Computed values

Task: estimate the r2SCAN with HSE06 band edges result for interstitial Zr in orthorhombic-I ZrO2 in Pbca (remark: further charges may be stable).
Answer: E_ZPL (hole capture, initial charge +3) 3.45 eV, Franck-Condon shift dFC for capture of a hole by a center of charge +3 0.81 eV, average phonon energy ⟨ħω⟩ for hole trapping at a defect of charge +3 69 meV, Huang–Rhys factor S (lower bound, hole capture, q = +3) 11.8 and emission maximum assuming radiative hole capture by a center of charge +3 2.64 eV

Task: estimate the r2SCAN with HSE06 band edges result for Ga on Ge's site in Sr3Al3Ge2SbO14 in P321 (remark: further charges may be stable).
Answer: ZPL of the conduction-band-to-defect transition (initial charge state 0) 4.15 eV, dFC (electron capture, initial charge state 0) 1.27 eV, average phonon energy for electron capture in charge state 0 50 meV, lower limit of the Huang-Rhys parameter for electron capture at q = 0 25.6 and PL band maximum ħω_max for radiative capture of a CBM electron in charge state 0 2.88 eV

Task: estimate the r2SCAN with HSE06 band edges result for Na vacancy in Na5Pr4Si4O16F in I-4 (site 2a at 0 0 0) (remark: further charges may be stable).
Answer: ZPL of the conduction-band-to-defect transition (initial charge state 0) 4.95 eV, dFC (electron capture, initial charge state 0) 1.36 eV, average phonon energy for electron capture in charge state 0 62 meV, lower limit of the Huang-Rhys parameter for electron capture at q = 0 21.8, classical barrier height Eb for radiationless electron capture at defect charge 0 2.38 eV and PL band maximum ħω_max for radiative capture of a CBM electron in charge state 0 3.60 eV

Task: estimate the r2SCAN with HSE06 band edges result for a Ti_Nb center in barium aluminum niobate in Fm-3m.
Answer: ZPL of the conduction-band-to-defect transition (initial charge state 0) 3.61 eV, dFC (electron capture, initial charge state 0) 0.90 eV, average phonon energy for electron capture in charge state 0 57 meV, lower limit of the Huang-Rhys parameter for electron capture at q = 0 15.7, classical barrier height Eb for radiationless electron capture at defect charge 0 2.03 eV and PL band maximum ħω_max for radiative capture of a CBM electron in charge state 0 2.71 eV

Q: What does r2SCAN with HSE06 band edges give for a Li_Mg center in Ba3MgSb2O9 in P63/mmc (remark: further charges may be stable)?
A: The ZPL of the conduction-band-to-defect transition (initial charge state 0) is 4.03 eV, the dFC (electron capture, initial charge state 0) is 1.15 eV, the average phonon energy for electron capture in charge state 0 is 50 meV, the lower limit of the Huang-Rhys parameter for electron capture at q = 0 is 23.0, the classical barrier height Eb for radiationless electron capture at defect charge 0 is 1.80 eV and the PL band maximum ħω_max for radiative capture of a CBM electron in charge state 0 is 2.88 eV.

Q: What does r2SCAN+rVV10 with HSE06 band edges give for a Si_Al center in AgAlSiSe4 in I-4 (remark: further charges may be stable)?
A: The E_ZPL (hole capture, initial charge -1) is 2.03 eV, the Franck-Condon shift dFC for capture of a hole by a center of charge -1 is 0.56 eV, the average phonon energy ⟨ħω⟩ for hole trapping at a defect of charge -1 is 24 meV, the Huang–Rhys factor S (lower bound, hole capture, q = -1) is 23.1, the classical NMP hole-capture barrier (initial charge state -1) is 0.96 eV and the emission maximum assuming radiative hole capture by a center of charge -1 is 1.47 eV.

Q: What does r2SCAN with HSE06 band edges give for a V_Mo center in layered hexagonal MgMoN2 (remark: further charges may be stable)?
A: The ZPL of the conduction-band-to-defect transition (initial charge state -1) is 0.88 eV, the dFC (electron capture, initial charge state -1) is 0.15 eV, the average phonon energy for electron capture in charge state -1 is 65 meV, the lower limit of the Huang-Rhys parameter for electron capture at q = -1 is 2.2, the classical barrier height Eb for radiationless electron capture at defect charge -1 is 0.92 eV and the PL band maximum ħω_max for radiative capture of a CBM electron in charge state -1 is 0.73 eV.

Task: estimate the r2SCAN with HSE06 band edges result for Mn on Mg's site in Mg2Ti3O8 in P63mc (site 2b at 1/3 2/3 0.39).
Answer: E_ZPL (hole capture, initial charge +1) 2.92 eV, Franck-Condon shift dFC for capture of a hole by a center of charge +1 1.22 eV, average phonon energy ⟨ħω⟩ for hole trapping at a defect of charge +1 65 meV, Huang–Rhys factor S (lower bound, hole capture, q = +1) 18.8, classical NMP hole-capture barrier (initial charge state +1) 0.59 eV and emission maximum assuming radiative hole capture by a center of charge +1 1.70 eV

Q: What does r2SCAN with HSE06 band edges give for a Cu_Zn center in 4H-zinc sulfide (site 2b at 1/3 2/3 0.25) (remark: further charges may be stable)?
A: The ZPL of the conduction-band-to-defect transition (initial charge state 0) is 2.25 eV, the dFC (electron capture, initial charge state 0) is 0.24 eV, the average phonon energy for electron capture in charge state 0 is 30 meV, the lower limit of the Huang-Rhys parameter for electron capture at q = 0 is 7.9, the classical barrier height Eb for radiationless electron capture at defect charge 0 is 4.29 eV and the PL band maximum ħω_max for radiative capture of a CBM electron in charge state 0 is 2.01 eV.

Task: estimate the r2SCAN with HSE06 band edges result for a V_O center in monoclinic hafnium oxide (site 4e at 0.43 0.17 0.66) (remark: further charges may be stable).
Answer: E_ZPL (hole capture, initial charge +1) 3.54 eV, Franck-Condon shift dFC for capture of a hole by a center of charge +1 1.18 eV, average phonon energy ⟨ħω⟩ for hole trapping at a defect of charge +1 48 meV, Huang–Rhys factor S (lower bound, hole capture, q = +1) 24.5 and emission maximum assuming radiative hole capture by a center of charge +1 2.36 eV

Task: estimate the r2SCAN with HSE06 band edges result for Ga vacancy in Ga3AlP4 in I-42m (site 4d at 0 0.5 0.25).
Answer: E_ZPL (hole capture, initial charge 0) 1.37 eV, Franck-Condon shift dFC for capture of a hole by a center of charge 0 0.44 eV, average phonon energy ⟨ħω⟩ for hole trapping at a defect of charge 0 24 meV, Huang–Rhys factor S (lower bound, hole capture, q = 0) 18.6, classical NMP hole-capture barrier (initial charge state 0) 0.48 eV and emission maximum assuming radiative hole capture by a center of charge 0 0.92 eV

Task: estimate the r2SCAN with HSE06 band edges result for a F_O center in magnesium orthosilicate in P-3m1 (site 6i at 0.19 0.81 0.22).
Answer: E_ZPL (hole capture, initial charge -1) 5.07 eV, Franck-Condon shift dFC for capture of a hole by a center of charge -1 1.66 eV, average phonon energy ⟨ħω⟩ for hole trapping at a defect of charge -1 86 meV, Huang–Rhys factor S (lower bound, hole capture, q = -1) 19.3 and emission maximum assuming radiative hole capture by a center of charge -1 3.41 eV

Q: What does r2SCAN with HSE06 band edges give for a La_i center in La2W2O9 in P-1?
A: The E_ZPL (hole capture, initial charge +2) is 3.47 eV, the Franck-Condon shift dFC for capture of a hole by a center of charge +2 is 0.63 eV, the average phonon energy ⟨ħω⟩ for hole trapping at a defect of charge +2 is 76 meV, the Huang–Rhys factor S (lower bound, hole capture, q = +2) is 8.3, the classical NMP hole-capture barrier (initial charge state +2) is 3.19 eV and the emission maximum assuming radiative hole capture by a center of charge +2 is 2.84 eV.

Q: What does DD-RSH-CAM give for As on Al's site in In3AlAs4 in P-43m?
A: The ZPL of the conduction-band-to-defect transition (initial charge state +2) is 0.59 eV, the dFC (electron capture, initial charge state +2) is 0.18 eV, the average phonon energy for electron capture in charge state +2 is 24 meV, the lower limit of the Huang-Rhys parameter for electron capture at q = +2 is 7.4, the classical barrier height Eb for radiationless electron capture at defect charge +2 is 0.24 eV and the PL band maximum ħω_max for radiative capture of a CBM electron in charge state +2 is 0.41 eV.

Q: What does r2SCAN with HSE06 band edges give for a V_O center in strontium yttrium oxide in Pnma (site 4c at 0.49 0.25 0.28) (remark: further charges may be stable)?
A: The E_ZPL (hole capture, initial charge +1) is 3.01 eV, the average phonon energy ⟨ħω⟩ for hole trapping at a defect of charge +1 is 47 meV and the emission maximum assuming radiative hole capture by a center of charge +1 is 1.94 eV.

Q: What does r2SCAN with HSE06 band edges give for O vacancy in Ba3GeO5 in I4/mcm (site 4c at 0 0 0) (remark: further charges may be stable; The perfect crystal gains by a distortion that a defect or a carrier set off in another calculation, so it is probably unstable at 0 K, and these numbers are for the undistorted form)?
A: The E_ZPL (hole capture, initial charge +1) is 2.74 eV, the Franck-Condon shift dFC for capture of a hole by a center of charge +1 is 0.81 eV, the average phonon energy ⟨ħω⟩ for hole trapping at a defect of charge +1 is 38 meV, the Huang–Rhys factor S (lower bound, hole capture, q = +1) is 21.3, the classical NMP hole-capture barrier (initial charge state +1) is 1.14 eV and the emission maximum assuming radiative hole capture by a center of charge +1 is 1.92 eV.

Task: estimate the r2SCAN+rVV10 with HSE06 band edges result for N on Te's site in rock-salt SrTe in Fm-3m (remark: further charges may be stable).
Answer: ZPL of the conduction-band-to-defect transition (initial charge state 0) 1.52 eV, dFC (electron capture, initial charge state 0) 0.60 eV, average phonon energy for electron capture in charge state 0 14 meV, lower limit of the Huang-Rhys parameter for electron capture at q = 0 43.0, classical barrier height Eb for radiationless electron capture at defect charge 0 0.35 eV and PL band maximum ħω_max for radiative capture of a CBM electron in charge state 0 0.92 eV

Task: estimate the r2SCAN with HSE06 band edges result for C on W's site in WO3 in P21/c.
Answer: ZPL of the conduction-band-to-defect transition (initial charge state -1) 1.81 eV, average phonon energy for electron capture in charge state -1 90 meV, classical barrier height Eb for radiationless electron capture at defect charge -1 0.15 eV, PL band maximum ħω_max for radiative capture of a CBM electron in charge state -1 0.79 eV and free-to-bound emission linewidth at 300 K (electron capture in charge state -1) 0.74 eV

Task: estimate the r2SCAN with HSE06 band edges result for a Se_i center in chalcopyrite copper gallium diselenide in I-42d.
Answer: ZPL of the conduction-band-to-defect transition (initial charge state +1) 1.05 eV and average phonon energy for electron capture in charge state +1 19 meV

Q: What does r2SCAN with HSE06 band edges give for a Ta_Y center in double perovskite barium yttrium tantalate in Fm-3m (remark: The perfect crystal gains by a distortion that a defect or a carrier set off in another calculation, so it is probably unstable at 0 K, and these numbers are for the undistorted form)?
A: The E_ZPL (hole capture, initial charge +1) is 4.60 eV, the Franck-Condon shift dFC for capture of a hole by a center of charge +1 is 1.15 eV, the average phonon energy ⟨ħω⟩ for hole trapping at a defect of charge +1 is 73 meV, the Huang–Rhys factor S (lower bound, hole capture, q = +1) is 15.7, the classical NMP hole-capture barrier (initial charge state +1) is 2.58 eV and the emission maximum assuming radiative hole capture by a center of charge +1 is 3.45 eV.

Q: What does hybrid DFT (HSE06) give for a Nb_Hf center in ordered Hf0.25Zr0.75O2 in P1?
A: The E_ZPL (hole capture, initial charge 0) is 3.69 eV, the Franck-Condon shift dFC for capture of a hole by a center of charge 0 is 0.94 eV, the average phonon energy ⟨ħω⟩ for hole trapping at a defect of charge 0 is 75 meV, the Huang–Rhys factor S (lower bound, hole capture, q = 0) is 12.4, the classical NMP hole-capture barrier (initial charge state 0) is 2.03 eV and the emission maximum assuming radiative hole capture by a center of charge 0 is 2.75 eV.

Task: estimate the r2SCAN with HSE06 band edges result for O vacancy in Ba5Ta4O15 in P-3m1 (site 6i at 0.16 0.84 0.39) (remark: further charges may be stable).
Answer: E_ZPL (hole capture, initial charge +1) 3.64 eV, Franck-Condon shift dFC for capture of a hole by a center of charge +1 1.27 eV, average phonon energy ⟨ħω⟩ for hole trapping at a defect of charge +1 58 meV, Huang–Rhys factor S (lower bound, hole capture, q = +1) 21.9, classical NMP hole-capture barrier (initial charge state +1) 1.11 eV and emission maximum assuming radiative hole capture by a center of charge +1 2.37 eV

Task: estimate the r2SCAN with HSE06 band edges result for a Zr_Y center in yttrium fluoride in P63/m.
Answer: E_ZPL (hole capture, initial charge 0) 7.63 eV, Franck-Condon shift dFC for capture of a hole by a center of charge 0 1.88 eV, average phonon energy ⟨ħω⟩ for hole trapping at a defect of charge 0 45 meV, Huang–Rhys factor S (lower bound, hole capture, q = 0) 41.7, classical NMP hole-capture barrier (initial charge state 0) 4.40 eV and emission maximum assuming radiative hole capture by a center of charge 0 5.75 eV

Task: estimate the r2SCAN with HSE06 band edges result for a La_Ba center in double perovskite barium indium niobate (remark: further charges may be stable).
Answer: E_ZPL (hole capture, initial charge 0) 4.30 eV, Franck-Condon shift dFC for capture of a hole by a center of charge 0 0.85 eV, average phonon energy ⟨ħω⟩ for hole trapping at a defect of charge 0 77 meV, Huang–Rhys factor S (lower bound, hole capture, q = 0) 11.0, classical NMP hole-capture barrier (initial charge state 0) 3.47 eV and emission maximum assuming radiative hole capture by a center of charge 0 3.44 eV